When CoF$_6$LiNi in P4$_2$nm is calculated with r²SCAN+U, the electron density of states mass is 22 m_e, the effective density of conduction states at 300 K is 2.6e+21 per cm³, the distance to the next conduction band of its spin is 0.17 eV, the hole mass is 9.8 m_e, the hole density of states mass is 8.2 m_e and the effective density of valence states at 300 K is 5.9e+20 per cm³.